First-principles data

Formula & Functional & Remark & Calculated gap with tail states [eV] \\
\hline
amorphous Sc$_{2}$O$_{3}$-doped SiO$_{2}$ (5.8 mol% Sc$_{2}$O$_{3}$) & HSE06 & a learned potential made the glass & 6.198 \\